monoclinic Ta2Se3(10-1) on cubic ScF3(110); r2SCAN+rVV10 with HSE06 band edges (remark: this method failed a lab check: a barrier's change between two metals on one substrate); Φ_Bn: 2.47 eV; Φ_Bp: 6.32 eV
CsLaTeCl2 (space group Cmcm); r2SCAN+rVV10; computed minimum direct band gap: 1.60 eV; computed E_gap with SO coupling: 1.34 eV
intermetallic YNiRh4Ga2 (space group P4/mmm); r2SCAN with spin–orbit coupling; orbital moment μ_L of Ni for spins parallel to the c axis: 0.063 Bohr magnetons; Ni orbital moment for magnetization along the a axis: 0.085 Bohr magnetons
Sn6STe5 (space group P-3m1), at 4 GPa; PET-OMat-S (machine-learned potential); lowest Γ-point phonon frequency excluding acoustic modes (imaginary reported as negative): 35.65 cm-1
film of β′-TaRu(101) on cubic TiN(100); r2SCAN+rVV10; work of separation per unit area: 3.32 J/m²; d_min (film–substrate): 2.16 Å; contact potential difference: 1.91 eV
Rb2PrGdO4 (space group P-3m1); r2SCAN; net magnetic moment excluding Pr 4f moments: 0.00 μB per formula unit
cubic pyrochlore Y2Ge2O7, temperature: 300, mass of: Y, mass: 27.0; Boltzmann equation in r2SCAN, with Y's mass set to 27; wave-like tunneling fraction of the lattice thermal conductivity at 300 K from the Boltzmann transport equation in r2SCAN with the mass of one element altered: 8.37 %; Γ_4ph/Γ_total of heat-carrying phonons at 300 K (r2SCAN, BTE, mass of one element changed): 3.0 %; κ-weighted median phonon MFP at 300 K with mass substitution on one element (Boltzmann transport, r2SCAN meta-GGA): 37.5 nm; BTE-calculated LTC along the a axis at 300 K using r2SCAN with one element assigned a different mass: 8.41 W m⁻¹ K⁻¹; b-axis lattice thermal conductivity at 300 K (BTE, r2SCAN) with the atomic mass of one element changed: 8.41 W m⁻¹ K⁻¹; c-axis lattice thermal conductivity at 300 K from the Boltzmann transport equation in r2SCAN with the atomic mass of one element altered: 8.41 W m⁻¹ K⁻¹
magnesium platinum selenide MgPtSe2 (space group Immm); r2SCAN+rVV10; CIELAB lightness L*: 68; CIE 1976 a* coordinate: -5; b* value: -3; metric chroma C*_ab: 6
strontium fluoride SrF4 (space group C2/m), holes; HSE06 with spin–orbit coupling; thermopower at 600 K for a doping level of 1e+18 cm⁻³: 839 uV/K; thermopower at 600 K for a doping level of 1e+19 cm⁻³: 640 uV/K; thermopower at 600 K for a doping level of 1e+20 cm⁻³: 442 uV/K; thermopower at 600 K for a doping level of 1e+21 cm⁻³: 248 uV/K
antiperovskite Co3SnC (space group Pm-3m); PBEsol (remark: doubtful: the average over energy may be far from the value at the Fermi level itself, and can even change the other way); DOS near E_F (about ±0.4 eV): 0.835 states/eV per atom
γ-Cu3SbS3; r2SCAN; hydrostatic bulk modulus: 43.1 GPa
Mg5AgAu6 (space group Immm); r2SCAN; ρλ along the worst axis: 12.1 ×10⁻¹⁶ Ω m²
D023 HfAl3; optB88-vdW; cell volume per atom: 17.2 Å³ per atom
ScAsS3 (space group Pnma), N on S's site, site 4c at 0.3 0.25 0.21, in the growth that favours it most; r2SCAN+rVV10 with HSE06 band edges; defect formation energy at the valence band maximum (q = +1): 2.26 eV; defect formation energy at the valence band maximum (q = 0): 3.28 eV; defect formation energy at the valence band maximum (q = -1): 3.39 eV
film of tetragonal SnO2(100) on monoclinic SrGa4O7(001), fit 2; r2SCAN+rVV10; work of separation per unit area: 2.19 J/m²; d_min (film–substrate): 1.89 Å; potential step due to the interface dipole: 1.37 eV
Rb2Cd(CO3)2 (space group R-3m); r2SCAN; rubidium phonon band centre: 97 cm-1; cadmium phonon band centre: 121 cm-1; carbon phonon band centre: 981 cm-1; oxygen phonon band centre: 470 cm-1
SiO2 (space group I-42d); r2SCAN; shear modulus μ: 80 GPa; E: 213 GPa; vs expt.: SiO2 (amorphous, fused quartz): shear modulus = 31 GPa (293 K); SiO2 (amorphous, vitreous silica): Young's modulus = 72 GPa
intermetallic TaVSn2 (space group Imm2); GAM (remark: doubtful: it includes the strain energy of another functional's geometry); ΔE_f: 0.20 eV per atom
copper zinc aluminum sulfide CuZn2AlS4 (space group I-42m), aluminum-site vacancy (V_Al); r2SCAN with HSE06 band edges; ε(-2/-3) − E_v: 2.07 eV; E_c − ε(-2/-3): 1.02 eV
KLi2SbS4 (space group I-42m); r2SCAN; average electron effective mass: 0.80 m0
Sr3Pd4Zn2 (space group C2/m); r2SCAN; ΔE_f: -0.62 eV per atom
a-NbYO4/GaN; r2SCAN with hybrid band edges (remark: a learned potential made the glass); valence band offset (barrier for holes): 1.336 eV
intermetallic Ti5RhPd4 (space group P4/mmm); r2SCAN; K_0: 171 GPa
CaRh5As3 (space group Cmcm); r2SCAN+DMFT at 600 K with a fixed double counting; percentage of magnetic-ion-derived states at the poorer edge of the DMFT gap E_g, reported as 0 if E_g is zero or set by a wide band: 0.00 %